Simulation summary

DFT (r2SCAN) predicts that monoclinic ordered AgAlSe<sub>1.5</sub>S<sub>0.5</sub> in No. 5 has an energy above hull of 3 meV/atom, a cohesive energy of 3.71 eV/atom and a density of 4.72 g/cm³.
r2SCAN+rVV10 gives trigonal KCaInCl<sub>6</sub> in No. 163 an energy above hull of 9 meV/atom, a cohesive energy of 3.62 eV/atom and a density of 2.55 g/cm³.